According to DFT-r2SCAN, Tl3SeO3F3 (R3m) (remark: doubtful: two programs disagree under PBEsol) has a lattice constant c of 16.83 Å.
According to r2SCAN+rVV10, ZnCl2 (I-42d) has an electrons per atom (filled shells, Zn 3d) of 10, a band centre from the valence band top (filled shells, Zn 3d) of -4.99 eV, an electrons per atom (filled shells, Cl 3p) of 5.6 and a band centre from the valence band top (filled shells, Cl 3p) of -1.63 eV.
According to r2SCAN+rVV10 shifted to the HSE06 gap, Na₂TlAgCl₆ (R3) has a refractive index at long wavelengths of 1.99, an electronic permittivity of 3.94, a refractive index at 589 nm of 2.24, a birefringence at long wavelengths of 0.029, a birefringence at 589 nm of 0.089 and an onset of direct absorption at 1 per μm of 2.19 eV.
According to DFT-r2SCAN, BaCe2MnS5 (I4/mcm) has a mean electron effective mass of 1.10 m_e.
At the DFT-r2SCAN level, MnPd7Bi2As2 (I4/mmm) shows a net magnetic moment of 0.36 μB/atom.
At the r2SCAN+U level, MnTiGeO₆ (P4₂nm) (at 300 K) shows a cubic forces at classical thermal displacements percent of harmonic of 13, a four phonon percent of heat carrying phonons scattering of 3 and a tunnelling percent of conductivity of 4.
According to r2SCAN+U, pyrochlore Tm₂V₂O₇ has a mean phonon frequency (Tm) of 113 cm-1, a mean phonon frequency (V) of 272 cm-1 and a mean phonon frequency (O) of 419 cm-1.
According to DFT-r2SCAN, BaSiO₃ (R-3m) has a percent change of axes for 1 percent of volume (a) of 0.36 and a percent change of axes for 1 percent of volume (c) of 0.27.
According to DFT-r2SCAN, Ba₂Zn₁₅Ga₂ (R-3m) has a plasma frequency of 3.46 eV, a rms Fermi velocity of 6.85 ×10⁵ m/s, a resistivity times mean free path of 31.0 ×10⁻¹⁶ Ω m², a lowest plasma frequency of 3.28 eV, a highest plasma frequency of 3.80 eV and a resistivity times mean free path along best axis of 26.3 ×10⁻¹⁶ Ω m².
At the r2SCAN+U+rVV10 level, KTi2Br8 (P-1) shows a Curie Weiss temperature of 0.048 K.
According to DD-RSH-CAM+SOC, CdZn₅S₄Se₂ (P3m1) (+3.38% shear strain between [11-20] and [1-100]) has a calculated band gap of 2.14 eV.
At the r2SCAN+rVV10 shifted to the HSE06 gap level, Li3YU2Te6 (C2/m) shows a refractive index at 589 nm (at 45° from b) of 2.28, a refractive index at 589 nm (another way at 45° from b) of 2.66 and a refractive index at 589 nm (nearly perpendicular to the ab plane) of 2.83.
According to r2SCAN+rVV10, C16H16BeN2O3 (P-1) has a nearest neighbours (H–O) of 0.97 Å, a nearest neighbours (H–C) of 1.08 Å, a nearest neighbours (N–C) of 1.29 Å, a nearest neighbours (C–O) of 1.31 Å, a nearest neighbours (C–C) of 1.38 Å and a nearest neighbours (Be–O) of 1.59 Å.
According to DFT-r2SCAN, CaAlAsO (P6₃mc) has a highest polar longitudinal frequency of 794 cm-1.
At the r2SCAN+rVV10 level, AgAuH₂F₈ (C2/m) shows an electron density of states mass of 5.6 m_e, an effective density of conduction states at 300 K of 3.4e+20 per cm³, a distance to the next conduction band of 0.28 eV, a hole mass of 16 m_e, a hole density of states mass of 16 m_e and an effective density of valence states at 300 K of 1.7e+21 per cm³.
According to r2SCAN+rVV10, PuSe2Cl4 (P-1) has a volume of 30.4 Å³/atom.